Calculated properties

## melt-quenched amorphous Sn0.68Ga0.14Al0.09In0.09O1.84
r²SCAN+rVV10 results
remark: a learned potential made the glass
electronic dielectric constant: 4.11
static dielectric constant: 14.2

## CoAgPtNiAl4 [#47], 1/1 SL
MACE-MPA-0 (machine-learned potential) results
shear modulus (Hill average): 53.76 GPa
Young's modulus (Hill average): 145.2 GPa
highest zone-centre vibration of the computed cell: 348.1 cm⁻¹
Poisson's ratio (Hill average): 0.351
longitudinal speed of sound in a polycrystal: 5.356 km/s
transverse speed of sound in a polycrystal: 2.568 km/s

## YAs3S6 [#11]
r²SCAN+rVV10 shifted to the HSE06 gap results
refractive index at 589 nm (at 30° from a): 3.06
refractive index at 589 nm (at 44° from c): 3.81
refractive index at 589 nm (along b): 4.07

## Ta4TcC4 [#87]
DFT (r2SCAN) results
density: 13.57 g/cm³
cohesive energy: 8.21 eV/atom
states at Fermi level: 0.312 per eV per atom